Computed values

Within r2SCAN+D3(BJ)-ATM, Ru2O3 (R-3c) is found to have a unit cell volume (hexagonal axes) of 312.2 Å³, a number of atoms in the cell of 30 and a volume per atom of 10.41 Å³.

Within PBEsol, RbInO2 (R-3m) is found to have a unit cell volume (hexagonal axes) of 184.9 Å³ and a number of atoms in the cell of 12.

Within MACE-MPA-0 (machine-learned potential), LaTiO3 (P3m1) is found to have a unit cell volume (Z = 1) of 67.86 Å³.

Within HISS, PtTeSe (P3m1) (remark: doubtful: it relaxed to a cell whose proportions differ from the given one's by over 8%) is found to have a unit cell volume (3 atoms) of 76.47 Å³.

Within r²SCAN, La2GdNi6 (P-3m1) is found to have a unit cell volume (Z = 2) of 286.6 Å³.

NbZr2TiN4 (P4/mmm) was studied in r²SCAN, where its unit cell volume equals 89.24 Å³ and its number of atoms in the cell equals 8.

Within rev-vdW-DF2, SrPbH4 (P4/nmm) is found to have a unit cell volume (Z = 2) of 177.7 Å³.

Ba3SnO4 (Pnma) was studied in r²SCAN, where its unit cell volume (32 atoms) equals 683.5 Å³ and its volume per atom equals 21.36 Å³.

Gd2Ir3Ga (R-3m) was studied in PBEsol, where its unit cell volume (hexagonal axes, 18 atoms) equals 317.2 Å³.

Sr3Au4Ga4 (Immm) was studied in r²SCAN, where its unit cell volume (Z = 2) equals 521.2 Å³ and its volume per atom equals 23.69 Å³.

LaCuMgSe3 (P2_1/m) was studied in r²SCAN, where its unit cell volume equals 276.0 Å³ and its number of atoms in the cell equals 12.

Ba5AlI5 (C2/m) was studied in r2SCAN+rVV10, where its unit cell volume (Z = 2) equals 1046 Å³.

La2Pt2Mg (Immm) was studied in PBEsol, where its unit cell volume (Z = 2) equals 230.8 Å³.

TaCu5 (P4/mmm) was studied in rMS-RPBEl, where its unit cell volume (6 atoms) equals 75.39 Å³.

TlSr2CoO5 (Cmc2_1) was studied in r2SCAN+U, where its unit cell volume equals 505.1 Å³ and its number of atoms in the cell equals 36.

Within SevenNet-l3i5 (machine-learned potential), Cs2KRbAu2P2 (Pm) is found to have a unit cell volume of 272.9 Å³ and a number of atoms in the cell of 8.